Simulation summary

## Cd1 In2 Zr1 (P4/mmm, tetragonal)
DFT-PBEsol results
resistivity of a square wire of width 8 nm at 300 K: 29.7 μΩ·cm

## C1 O1 Zr2 (R-3m, rhombohedral)
DFT-PBEsol results
resistivity of a square wire of width 8 nm at 300 K: 22.4 μΩ·cm

## Ca2N (calcium subnitride) (P-3m1, trigonal)
DFT-PBEsol results
resistivity of a square wire of width 8 nm at 300 K: 26.7 μΩ·cm

## Li2 Ni1 Si1 (F-43m, cubic)
DFT-PBEsol results
resistivity of a square wire of width 8 nm at 300 K: 16.3 μΩ·cm

## H1 N1 Zr2 (P3m1, trigonal)
DFT-PBEsol results
resistivity of a square wire of width 8 nm at 300 K: 40.9 μΩ·cm

## Al2 Ca3 Ge2 (Immm, orthorhombic)
DFT-PBEsol results
resistivity of a square wire of width 8 nm at 300 K: 44.4 μΩ·cm

## C6 K2 Pt1 Sb2 (P-3m1, trigonal)
DFT-PBEsol results
resistivity of a square wire of width 8 nm at 300 K: 29.1 μΩ·cm

## Nb2 Sb3 Sn1 (Fmm2, orthorhombic)
DFT-PBEsol results
resistivity of a square wire of width 8 nm at 300 K: 58.2 μΩ·cm

## SrPt3P (P4/nmm)
DFT-PBEsol results
resistivity of a square wire of width 8 nm at 300 K: 80.2 μΩ·cm

## Re1 Si1 Zr1 (P-62m, hexagonal)
DFT-PBEsol results
resistivity of a square wire of width 8 nm at 300 K: 36.8 μΩ·cm

## Cu2Sb (dicopper antimonide) (I4/mmm, tetragonal)
DFT-PBEsol results
resistivity of a square wire of width 8 nm at 300 K: 20.6 μΩ·cm

## F2 N1 Sc2 (P-3m1, trigonal)
DFT-PBEsol results
resistivity of a square wire of width 8 nm at 300 K: 24.8 μΩ·cm

## Ti2SnC MAX phase (P63/mmc)
DFT-PBEsol results
resistivity of a square wire of width 8 nm at 300 K: 20.7 μΩ·cm

## Ca1 Os2 P2 (I4/mmm, tetragonal)
DFT-PBEsol results
resistivity of a square wire of width 8 nm at 300 K: 34.8 μΩ·cm

## Cu2 Li1 Si1 (Fm-3m, cubic)
DFT-PBEsol results
resistivity of a square wire of width 8 nm at 300 K: 15.9 μΩ·cm

## Ca1 H4 Th1 (P4/mmm, tetragonal)
DFT-PBEsol results
resistivity of a square wire of width 8 nm at 300 K: 20.0 μΩ·cm